## ilmenite FeTiO3 (space group R-3)
PBE0 results
isotropic shear modulus: 66.9 GPa
isotropic Young's modulus: 179 GPa
isotropic Poisson's ratio: 0.340
elastic constant C11: 324 GPa
elastic constant C12: 170 GPa
elastic constant C13: 118 GPa

## scheelite-type PbWO4
vdW-DF-cx results
isotropic shear modulus: 26.3 GPa
isotropic Young's modulus: 70.6 GPa
isotropic Poisson's ratio: 0.341
elastic constant C11: 114 GPa
elastic constant C12: 71.3 GPa
elastic constant C13: 52.2 GPa